DFT results

| crystal | symmetry | case | functional | result |
|---|---|---|---|---|
| ZrFeZn<sub>5</sub> | No. 123 | - | PBEsol+DMFT | largest lasting magnetic moment of any d shell in the paramagnetic regime 1.720 Bohr magnetons; largest instantaneous d-shell moment m<sub>inst</sub> 2.166 Bohr magnetons; quasiparticle mass renormalization 3.411 |
| Pb4MnSe4Te | I-4 | - | PBEsol+DMFT | largest lasting magnetic moment of any d shell in the paramagnetic regime 4.750 Bohr magnetons; largest instantaneous d-shell moment m<sub>inst</sub> 4.777 Bohr magnetons |
| PbMn<sub>2</sub>I<sub>6</sub> | No. 12 | neutral I-site vacancy (V<sub>I</sub>) (next to 1 Mn and 2 Pb), cell size N<sub>atoms</sub> = 36 | PBEsol+DMFT | largest lasting magnetic moment of any d shell in the paramagnetic regime 4.883 Bohr magnetons; largest instantaneous d-shell moment m<sub>inst</sub> 4.894 Bohr magnetons |
| CoNi<sub>5</sub> | No. 10 | (100) plane strained biaxially by +0.5% | PBEsol+DMFT | largest lasting magnetic moment of any d shell in the paramagnetic regime 1.202 Bohr magnetons; largest instantaneous d-shell moment m<sub>inst</sub> 1.728 Bohr magnetons; quasiparticle mass renormalization 2.449 |